DFT results

formula  symmetry  method  result
SrBaSiSe4  P21/m  r²SCAN+rVV10  elastic stiffness constant C11 58.7 GPa; elastic stiffness constant C12 17.8 GPa; elastic stiffness constant C13 26.8 GPa; elastic stiffness constant C22 66.0 GPa; elastic stiffness constant C23 17.3 GPa; elastic stiffness constant C33 70.3 GPa
AlInCu2Te4  I-4  r²SCAN+rVV10  elastic stiffness constant C16 0.2 GPa
Sr2GaSbP  P21/m  r²SCAN+rVV10  elastic stiffness constant C11 57.3 GPa; elastic stiffness constant C12 22.2 GPa; elastic stiffness constant C13 20.2 GPa; elastic stiffness constant C22 72.5 GPa; elastic stiffness constant C23 29.7 GPa; elastic stiffness constant C33 53.3 GPa
Ga2SeS2  I41md  r²SCAN+rVV10 and r²SCAN  elastic stiffness constant C11 79.4 GPa; elastic stiffness constant C12 14.6 GPa; elastic stiffness constant C13 14.7 GPa; elastic stiffness constant C33 56.1 GPa; elastic stiffness constant C44 25.1 GPa; elastic stiffness constant C66 12.8 GPa
Ni2FeV3P6O24  P1  r²SCAN+U  elastic stiffness constant C44 63.1 GPa; elastic stiffness constant C55 58.4 GPa; elastic stiffness constant C66 63.0 GPa; elastic stiffness constant C14 5.9 GPa; elastic stiffness constant C15 -0.8 GPa; elastic stiffness constant C16 -4.0 GPa
PtNaRbP2  Cmcm  r2SCAN meta-GGA  elastic stiffness constant C44 22.2 GPa; elastic stiffness constant C55 12.3 GPa; elastic stiffness constant C66 19.7 GPa
AuBi3  P21/m  r²SCAN+rVV10  elastic stiffness constant C44 32.3 GPa; elastic stiffness constant C55 14.9 GPa; elastic stiffness constant C66 13.7 GPa; elastic stiffness constant C15 0.2 GPa; elastic stiffness constant C25 -0.2 GPa; elastic stiffness constant C35 1.9 GPa
C16H16Cl2O2Sn  Cc  r²SCAN+rVV10  elastic stiffness constant C11 14.7 GPa; elastic stiffness constant C12 9.2 GPa; elastic stiffness constant C13 7.2 GPa; elastic stiffness constant C22 18.0 GPa; elastic stiffness constant C23 11.0 GPa; elastic stiffness constant C33 24.0 GPa